PET-OMAD-S (machine-learned potential) gives Pb3CdS4 (space group R-3m) a unit-cell volume (hexagonal axes, 24 atoms) of 578.0 Å³.
r2SCAN predicts that zinc-blende cadmium sulfide (space group F-43m) has a unit-cell volume (Z = 4) of 203.1 Å³.
HSEsol predicts that double perovskite Ba2CdWO6 has a unit-cell volume of 566.2 Å³ and a number of formula units Z of 4.
r2SCAN gives Na8Cu5O10 (space group Cm) a unit-cell volume of 599.4 Å³ and a number of atoms in the cell of 46.
r2SCAN predicts that ZrNbCu (space group P4/nmm) has a unit-cell volume (Z = 2) of 105.0 Å³.
PBEsol predicts that ScAgSnS3 (space group Cmcm) has a unit-cell volume (Z = 4) of 515.3 Å³.
rev-vdW-DF2 predicts that SnZnS2 (space group R3m) has a unit-cell volume (hexagonal axes, 12 atoms) of 295.8 Å³.
PBEsol gives TaMo3 (space group Immm) a unit-cell volume (Z = 2) of 126.6 Å³.
r²SCAN+rVV10 predicts that TeOF2 (space group P21) has a unit-cell volume (Z = 4) of 233.9 Å³ and a volume per atom of 14.62 Å³.
PBE gives Mg2CdPCl3 (space group P4/mmm) a unit-cell volume of 153.5 Å³, a number of formula units Z of 1 and a volume per atom of 21.93 Å³.
r2SCAN gives titanium monosulfide (space group P-6m2) a unit-cell volume of 29.73 Å³ and a number of atoms in the cell of 2.
SevenNet-l3i5 (machine-learned potential) gives SrRuIrO6 (space group P312) a unit-cell volume (9 atoms) of 128.8 Å³ and a volume per atom of 14.31 Å³.
PBE+D3(BJ) gives Hf3SnS8 (space group P-3m1) a unit-cell volume of 261.4 Å³ and a number of formula units Z of 1.
PET-OMAD-S (machine-learned potential) gives Nb2CAs MAX phase (space group P63/mmc) a unit-cell volume of 112.5 Å³, a number of formula units Z of 2 and a volume per atom of 14.06 Å³.
PBEsol gives AsInP2 (space group Cm) a unit-cell volume (Z = 6) of 504.3 Å³.
r2SCAN gives bcc rubidium a unit-cell volume (2 atoms) of 189.3 Å³.
r2SCAN gives BaRhAl4Si2 (space group P4/mmm) a unit-cell volume (Z = 1) of 152.5 Å³.
PET-OMat-S (machine-learned potential) gives Hf2Fe2Ir2InGa (space group P-4m2) a unit-cell volume of 248.9 Å³ and a number of atoms in the cell of 16.
r²SCAN+rVV10 predicts that Sn2Mo3O8 (space group R3m) has a unit-cell volume (hexagonal axes) of 574.9 Å³ and a number of atoms in the cell of 39.
PBE gives Mo6C5 (space group C2/m) a unit-cell volume of 249.9 Å³ and a number of atoms in the cell of 22.
PBE gives titanium carbide (space group P63/mmc) a unit-cell volume of 48.53 Å³ and a number of formula units Z of 2.
r²SCAN+rVV10 gives Sn2SiS4 (space group P21/c) a unit-cell volume (28 atoms) of 704.2 Å³.
r²SCAN+rVV10 predicts that Mg2VSe4F (space group C2/m) has a unit-cell volume (Z = 4) of 610.9 Å³.
HSE12s gives La4Cu2O (space group I4/mmm) a unit-cell volume (14 atoms) of 364.2 Å³.
optB88-vdW predicts that Au3SnBi2 (space group Fmmm) has a unit-cell volume (24 atoms) of 622.4 Å³ and a volume per atom of 25.94 Å³.
HSE06 predicts that In5NAs4 (space group R3m) has a unit-cell volume (hexagonal axes, Z = 3) of 771.3 Å³.
revTPSS gives AuCd-type MoIr a unit-cell volume (4 atoms) of 58.20 Å³ and a volume per atom of 14.55 Å³.
PBE gives CrMnGaC (space group R3m) a unit-cell volume (hexagonal axes, Z = 3) of 134.3 Å³.
r²SCAN+rVV10 predicts that CsCr5Te8 (space group C2/m) has a unit-cell volume of 769.7 Å³ and a number of atoms in the cell of 28.
r²SCAN+rVV10 gives Cs2Hg3I8 (space group Cm) a unit-cell volume of 1159 Å³ and a number of atoms in the cell of 26.
SevenNet-0 (machine-learned potential) gives BaSb2AlGaO7 (space group R3) a unit-cell volume (hexagonal axes) of 656.8 Å³ and a number of formula units Z of 3.
r2SCAN gives Sr2As2O3Se2 (space group C2) a unit-cell volume (Z = 2) of 378.2 Å³ and a volume per atom of 21.01 Å³.